Simulation summary

- AgNiO4Pt (Imma): r2SCAN+U orbital-resolved DOS at EF for Ag 4d (eV⁻¹ per Ag atom) 0.40, orbital-resolved DOS at EF for Ni 3d (eV⁻¹ per Ni atom) 0.15, orbital-resolved DOS at EF for Pt 5d (eV⁻¹ per Pt atom) 0.21, orbital-resolved DOS at EF for O 2p (eV⁻¹ per O atom) 0.22
- AuBiGe (C2): r2SCAN+rVV10 orbital-resolved DOS at EF for Au 5d (eV⁻¹ per Au atom) 0.039, orbital-resolved DOS at EF for Ge 4s (eV⁻¹ per Ge atom) 0.035, orbital-resolved DOS at EF for Ge 4p (eV⁻¹ per Ge atom) 0.13, orbital-resolved DOS at EF for Bi 6s (eV⁻¹ per Bi atom) 0.014, orbital-resolved DOS at EF for Bi 6p (eV⁻¹ per Bi atom) 0.15
- Ag7Cu3 (Cm): r²SCAN orbital-resolved DOS at EF for Cu 3d (eV⁻¹ per Cu atom) 0.084, orbital-resolved DOS at EF for Ag 4d (eV⁻¹ per Ag atom) 0.039
- ZrNi4Al3 (R-3m): r²SCAN orbital-resolved DOS at EF for Zr 4d (eV⁻¹ per Zr atom) 1.08, orbital-resolved DOS at EF for Ni 3d (eV⁻¹ per Ni atom) 0.54, orbital-resolved DOS at EF for Al 3p (eV⁻¹ per Al atom) 0.27
- Cu3SbTe4 (I-42m): r2SCAN+rVV10 orbital-resolved DOS at EF for Cu 3d (eV⁻¹ per Cu atom) 0.14, orbital-resolved DOS at EF for Sb 5s (eV⁻¹ per Sb atom) 0.13, orbital-resolved DOS at EF for Sb 5p (eV⁻¹ per Sb atom) 0.060, orbital-resolved DOS at EF for Te 5s (eV⁻¹ per Te atom) 0.008, orbital-resolved DOS at EF for Te 5p (eV⁻¹ per Te atom) 0.33
- GeMn2Te4 (Pnma): r2SCAN+rVV10 orbital-resolved DOS at EF for Mn 3d (eV⁻¹ per Mn atom) 0.067, orbital-resolved DOS at EF for Ge 4s (eV⁻¹ per Ge atom) 0.073, orbital-resolved DOS at EF for Ge 4p (eV⁻¹ per Ge atom) 0.011, orbital-resolved DOS at EF for Te 5s (eV⁻¹ per Te atom) 0.002, orbital-resolved DOS at EF for Te 5p (eV⁻¹ per Te atom) 0.12
- Zr2V3Si (P63/mmc): r²SCAN orbital-resolved DOS at EF for Zr 4d (eV⁻¹ per Zr atom) 0.63, orbital-resolved DOS at EF for V 3d (eV⁻¹ per V atom) 0.61, orbital-resolved DOS at EF for Si 3p (eV⁻¹ per Si atom) 0.18
- Co3PdN (Pm-3m): r²SCAN orbital-resolved DOS at EF for Co 3d (eV⁻¹ per Co atom) 0.99, orbital-resolved DOS at EF for Pd 4d (eV⁻¹ per Pd atom) 0.59, orbital-resolved DOS at EF for N 2p (eV⁻¹ per N atom) 0.12
- ordered Pd3In0.25Ga0.75 (P4/mmm): r²SCAN orbital-resolved DOS at EF for Pd 4d (eV⁻¹ per Pd atom) 0.80, orbital-resolved DOS at EF for In 5s (eV⁻¹ per In atom) 0.17, orbital-resolved DOS at EF for In 5p (eV⁻¹ per In atom) 0.16, orbital-resolved DOS at EF for Ga 4s (eV⁻¹ per Ga atom) 0.21, orbital-resolved DOS at EF for Ga 4p (eV⁻¹ per Ga atom) 0.15
- Sr8Pd3Pt2 (Cmmm): r²SCAN orbital-resolved DOS at EF for Sr 4d (eV⁻¹ per Sr atom) 0.15, orbital-resolved DOS at EF for Pd 4d (eV⁻¹ per Pd atom) 0.027, orbital-resolved DOS at EF for Pt 5d (eV⁻¹ per Pt atom) 0.027
- AlBi2Sc6 (P-62m): r²SCAN orbital-resolved DOS at EF for Sc 3d (eV⁻¹ per Sc atom) 0.84, orbital-resolved DOS at EF for Al 3p (eV⁻¹ per Al atom) 0.13, orbital-resolved DOS at EF for Bi 6s (eV⁻¹ per Bi atom) 0.002, orbital-resolved DOS at EF for Bi 6p (eV⁻¹ per Bi atom) 0.054
- B4Cr3Mn (Pmm2): r²SCAN orbital-resolved DOS at EF for Cr 3d (eV⁻¹ per Cr atom) 0.97, orbital-resolved DOS at EF for Mn 3d (eV⁻¹ per Mn atom) 0.60, orbital-resolved DOS at EF for B 2p (eV⁻¹ per B atom) 0.066